DFT results

tetragonal Mg4ScY3 (space group P4/mmm, no. 123) / r2SCAN / Re εr at 633 nm wavelength -2.6 / dielectric loss factor ε″ at 633 nm wavelength 17
tetragonal GaZrMg (space group I4/mmm, no. 139) / r2SCAN / Re εr at 633 nm wavelength 3.0 / dielectric loss factor ε″ at 633 nm wavelength 18
MgPdAuIn (space group F-43m) / r2SCAN / Re εr at 633 nm wavelength -5.8 / dielectric loss factor ε″ at 633 nm wavelength 4.3
rhombohedral AlBa2Te3O12 (space group R-3m, no. 166) / r2SCAN / Re εr at 633 nm wavelength 2.7 / dielectric loss factor ε″ at 633 nm wavelength 0.12
Sr5Ga2Sn5 (space group C2/m) / r2SCAN / Re εr at 633 nm wavelength -0.21 / dielectric loss factor ε″ at 633 nm wavelength 18
orthorhombic AuSc4GeO (space group Cmcm, no. 63) / r2SCAN / Re εr at 633 nm wavelength 1.6 / dielectric loss factor ε″ at 633 nm wavelength 16
V6IrGa (space group Pm-3) / r2SCAN / Re εr at 633 nm wavelength -4.8 / dielectric loss factor ε″ at 633 nm wavelength 32
orthorhombic PdNb2Ta (space group Cmmm, no. 65) / r2SCAN / Re εr at 633 nm wavelength -10 / dielectric loss factor ε″ at 633 nm wavelength 30
orthorhombic Rh2Ca3P3 (space group Cmcm, no. 63) / r2SCAN / Re εr at 633 nm wavelength 1.0 / dielectric loss factor ε″ at 633 nm wavelength 11
tetragonal Rh4YCa2Sb3 (space group P-4m2, no. 115) / r2SCAN / Re εr at 633 nm wavelength 1.5 / dielectric loss factor ε″ at 633 nm wavelength 12
tetragonal GaTiSc2N (space group P4/mmm, no. 123) / r2SCAN / Re εr at 633 nm wavelength 14 / dielectric loss factor ε″ at 633 nm wavelength 19
BaPt2Au (space group R-3m) / r2SCAN / Re εr at 633 nm wavelength -2.2 / dielectric loss factor ε″ at 633 nm wavelength 6.4
orthorhombic PdScAs (space group Pnma, no. 62) / r2SCAN / Re εr at 633 nm wavelength 12 / dielectric loss factor ε″ at 633 nm wavelength 24
MgAg2Ga (space group P4/mmm) / r2SCAN / Re εr at 633 nm wavelength -11 / dielectric loss factor ε″ at 633 nm wavelength 16
Ni3Ga (space group Pm-3m) / r2SCAN / Re εr at 633 nm wavelength -12 / dielectric loss factor ε″ at 633 nm wavelength 24
orthorhombic Zn5AgSr2 (space group Cmcm, no. 63) / r2SCAN / Re εr at 633 nm wavelength -13 / dielectric loss factor ε″ at 633 nm wavelength 15
tetragonal ZnZr8C4 (space group I4/m, no. 87) / r2SCAN / Re εr at 633 nm wavelength 1.8 / dielectric loss factor ε″ at 633 nm wavelength 13
monoclinic Zr2Se3 (space group C2/c, no. 15) / r2SCAN / Re εr at 633 nm wavelength 1.1 / dielectric loss factor ε″ at 633 nm wavelength 3.9
La2MgAu3Zn4 (space group P-4m2) / r2SCAN / Re εr at 633 nm wavelength -8.1 / dielectric loss factor ε″ at 633 nm wavelength 13
rhombohedral IrLa2Cl (space group R-3m, no. 166) / r2SCAN+rVV10 / Re εr at 633 nm wavelength 2.1 / dielectric loss factor ε″ at 633 nm wavelength 6.1
cubic Pa3MnBa4O12 (space group Im-3m, no. 229) / r2SCAN / Re εr at 633 nm wavelength 4.7 / dielectric loss factor ε″ at 633 nm wavelength 0.09
monoclinic Ga3Rh2Ca2 (space group C2/m, no. 12) / r2SCAN / Re εr at 633 nm wavelength -2.1 / dielectric loss factor ε″ at 633 nm wavelength 12
monoclinic Pt3PdY4 (space group Pm, no. 6) / r2SCAN / Re εr at 633 nm wavelength 0.99 / dielectric loss factor ε″ at 633 nm wavelength 13
tetragonal InHgCl (space group I4/mmm, no. 139) / r2SCAN+rVV10 / Re εr at 633 nm wavelength 15 / dielectric loss factor ε″ at 633 nm wavelength 5.3
Pr2Ni2Sn (space group Immm) / r2SCAN / Re εr at 633 nm wavelength -0.85 / dielectric loss factor ε″ at 633 nm wavelength 22
tetragonal AgZr4Sc5 (space group P4/mmm, no. 123) / r2SCAN / Re εr at 633 nm wavelength -3.6 / dielectric loss factor ε″ at 633 nm wavelength 17
rhombohedral Pt2NiSc4 (space group R-3m, no. 166) / r2SCAN / Re εr at 633 nm wavelength -4.4 / dielectric loss factor ε″ at 633 nm wavelength 11
Fe3Al2Si (space group P-3m1) / r2SCAN / dielectric loss factor ε″ at 633 nm wavelength 16
cubic SnPtPdY (space group F-43m, no. 216) / r2SCAN / Re εr at 633 nm wavelength -11 / dielectric loss factor ε″ at 633 nm wavelength 10
hexagonal GaAuPd (space group P-62m, no. 189) / r2SCAN / Re εr at 633 nm wavelength -3.9 / dielectric loss factor ε″ at 633 nm wavelength 27
monoclinic NbTi4N (space group C2/c, no. 15) / r2SCAN / Re εr at 633 nm wavelength 0.96 / dielectric loss factor ε″ at 633 nm wavelength 22
tetragonal IrLiSb (space group P4/nmm, no. 129) / r2SCAN / Re εr at 633 nm wavelength 6.9 / dielectric loss factor ε″ at 633 nm wavelength 18